Calculations on Sc2Co17C2 [C2/m] with r2SCAN yield an enthalpy of formation of -0.02 eV per atom. Calculations on Ir$_2$HgO$_6$ [No. 162] with LDA yield an electronic DOS in a window of about ±0.4 eV centered on the Fermi energy of 0.745 states/eV per atom and a highest spin moment of any atom of 0.000 Bohr magnetons. Calculations on Ba$_2$ZrF$_8$ [No. 62] with r2SCAN yield a net magnetic moment μ of 0.00 μB/atom. With r2SCAN + spin-orbit coupling, we obtain for holes in Ga$_3$AlN$_4$ [No. 6] a peak thermoelectric power factor per relaxation time at room temperature of 14 ×10¹⁰ W/(m K² s), a peak thermoelectric power factor per relaxation time at 600 K of 39 ×10¹⁰ W/(m K² s) and a peak thermoelectric power factor per relaxation time at 900 K of 65 ×10¹⁰ W/(m K² s).